DFT results

PbZr3O (Cmcm); DFT (r2SCAN); formation energy: -1.3 eV per atom
Ta2P (Pnnm); DFT (r2SCAN); formation energy: -0.8 eV per atom
DyBiSe3 (Pnma); r2SCAN+rVV10; formation energy: -1.3 eV per atom
YbCuGa3 (C2/m); DFT (r2SCAN); formation energy: -0.5 eV per atom
In2SeS (P63mc); PBEsol+D3(BJ) (remark: doubtful: it includes the strain energy of another functional's geometry); formation energy: -0.5 eV per atom
Ba9Sb3N2 (P-3m1); r2SCAN+rVV10; formation energy: -1.0 eV per atom
AlB2-type TaB2 (P6/mmm); optB88-vdW; formation energy: -0.6 eV per atom [lab value: formation enthalpy -209.2 kJ/mol (298 K)]
chalcopyrite CdGeAs2; hybrid DFT (HSE06); formation energy: -0.1 eV per atom [lab value: formation enthalpy -64.8 kJ/mol]
PbAl2GeO6 (C2/c); DFT (r2SCAN); formation energy: -2.4 eV per atom
MnCuAg2O4 (P2/m); r2SCAN+U; formation energy: -1.0 eV per atom
Al15Mg24AsN32 (P1); r2SCANh; formation energy: -1.1 eV per atom
InCuSb (P4/nmm); DFT (r2SCAN); formation energy: 0.1 eV per atom
AlNi2B2 (Cmmm); SCAN (remark: doubtful: it includes the strain energy of another functional's geometry); formation energy: -0.3 eV per atom
InCoBaO4 (Pna21); r2SCAN+U; formation energy: -1.9 eV per atom
Ta3Nb2Ge (Cmmm); DFT-PBEsol; formation energy: -0.1 eV per atom
Pb6MgS7 (C2/m); hybrid DFT (HSE06); formation energy: -0.7 eV per atom
Ba4Ca3 (I4/mmm); DFT (r2SCAN); formation energy: 0.0 eV per atom
Mn2CuTlCl8 (P-3); r2SCAN+U+rVV10; formation energy: -1.1 eV per atom
ZnBiRbTe3 (P21/m); r2SCAN+rVV10; formation energy: -0.6 eV per atom
ZnBe4Pt (F-43m); DFT (r2SCAN); formation energy: -0.4 eV per atom
CaGd4ON4 (I4/m); DFT (r2SCAN); formation energy: -2.0 eV per atom
SnInAgTi (Pmmm); DFT-PBEsol; formation energy: -0.2 eV per atom
Al2SrBa2N4 (Pnma); DFT (r2SCAN); formation energy: -1.1 eV per atom
Ga4InCuY (P4/mmm); SevenNet-0 (machine-learned potential); formation energy: -0.3 eV per atom
NaF2 (I4/mmm); DFT (r2SCAN); formation energy: -1.9 eV per atom
HgxV1−xSe (x = 0.733) (F-43m), random solid solution; r2SCAN+rVV10; formation energy: -0.3 eV per atom
Mn2GeSe5 (P-3m1); r2SCAN+rVV10; formation energy: -0.5 eV per atom
ThSe2Cl2 (C2/m); r2SCAN+D3(BJ); formation energy: -1.9 eV per atom
CuIr2ScB2 (Cmmm); DFT (r2SCAN); formation energy: -0.5 eV per atom
Ru2TiGe (Fm-3m); optB88-vdW; formation energy: -0.7 eV per atom
Te (R-3m); r2SCAN+D4; formation energy: 0.1 eV per atom [lab value: Te (amorphous): formation enthalpy 2.7 kcal/mol (298 K)]
NaSnF2Br (P21/m); PET-MAD-S 1.6 (machine-learned potential); formation energy: -2.2 eV per atom